Simulation summary

| Compound | Symmetry | Theory | Remark | Total magnetic moment per formula unit [μ_B] |
|---|---|---|---|---|
| NbFeLaBaO₆ | I4̄, tetragonal | HSE06 | other calculations of this phase find no net moment | 4.0 |